{"compound": "Mo4CrNb", "space_group": "P2/m", "method": "PBEsol", "unit cell volume [Å³]": 89.99, "number of formula units Z": 1, "volume per atom [Å³]": 15.00}